Computed values

* Pb6Se5 in C2/m: G₀W₀@HSE06 with spin-orbit coupling signed inversion gap at the G0W0 level (negative when bands are inverted) -0.42 eV, energy margin of the class assignment at the G0W0 level 0.00 eV, lasting inversion energy E_inv at the G_0W_0 level 0.00 eV
* rock-salt ScAs in Fm-3m: G₀W₀@HSE06 with spin-orbit coupling signed inversion gap at the G0W0 level (negative when bands are inverted) 0.69 eV, energy margin of the class assignment at the G0W0 level 0.69 eV
* Li2CdGe (lithium cadmium germanide) in F-43m: G₀W₀@HSE06 with spin-orbit coupling signed inversion gap at the G0W0 level (negative when bands are inverted) 0.18 eV, energy margin of the class assignment at the G0W0 level 0.18 eV